DFT results

1. Ag1 In1 Mg2 Te4 (I-42m): r2SCAN+rVV10 and r2SCAN largest shear thickness coupling k2 0.9 %, largest clamped film e31f 0.13 C/m², largest harvesting figure 0.2 GPa
2. B1 Cr1 F6 In1 (P1): r2SCAN+U and HSE06 largest shear thickness coupling k2 14.9 %, largest clamped film e31f 0.47 C/m², largest harvesting figure 3.2 GPa